DFT results

- ordered TiTa₀.₅Nb₀.₅ (F-43m): r²SCAN reflectance at 450 nm 47 %, reflectance at 550 nm 46 %, reflectance at 633 nm 49 %, reflectance at 650 nm 51 %
- Ti4TaN3 (R-3m): r²SCAN E_form -1.51 eV atom⁻¹
- RbGe3As3 (Pnma), Te on As's site, site 4c at 0.12 0.25 0.42: r²SCAN+rVV10 with HSE06 band edges (remark: further charges may be stable) (1-/1+) transition level above the valence band 0.85 eV, (1-/1+) transition level below the conduction band 0.37 eV
- Ca₃Mg (Pm-3m): r²SCAN plasma frequency 3.98 eV, root-mean-square Fermi velocity 4.55 ×10⁵ m/s, resistivity–mean free path product (ρλ) 15.3 ×10⁻¹⁶ Ω m²
- beta-lead(IV) oxide (P4₂/mnm), -2.4% biaxial strain in the (100) plane: PET-OMAD-S (machine-learned potential) lowest zone-center optical phonon frequency (negative if imaginary) 82.93 cm⁻¹
- orthorhombic SrZnO₂ (101)/tetragonal InGaSb₂ (100) [zincblende (110)]: r²SCAN+rVV10 interfacial work of separation 0.56 J/m2, minimum atom–atom distance between film and substrate 2.13 Å, interface dipole potential step ΔV -0.61 eV
- C₃H₅N₇O₂ (Cc): r²SCAN+rVV10 E_form -0.06 eV atom⁻¹
- LaSi (Cmcm), (021) surface, ending in La over Si: r²SCAN average surface stress (f_xx + f_yy)/2 (positive in tension) 1.8 N/m
- InB4N5 (Imm2): LDA atomic volume 7.2 Å³ per atom
- BaSrMgTaO₆ (F-43m): r²SCAN (remark: metallic, and in good metals electrons carry most of the heat) ratio of bulk modulus to shear modulus 1.84, longitudinal speed of sound 5.90 km/s, transverse wave speed c_T 3.31 km/s, Debye-averaged speed of sound 3.68 km/s, Θ_D 462 K, minimal lattice thermal conductivity (k_min) 1.2 W m-1 K-1
- ScInS₂ (P6₃/mmc): r²SCAN (remark: has imaginary modes) minimum phonon frequency (negative if imaginary) -36 cm⁻¹, largest phonon frequency in the Brillouin zone 367 cm⁻¹
- Ba5Ag2F12 (C2/m): r²SCAN average volume of silver atoms by Bader partitioning 20.1 Å3, average volume of barium atoms by Bader partitioning 25.4 Å3, average volume of fluorine atoms by Bader partitioning 16.8 Å3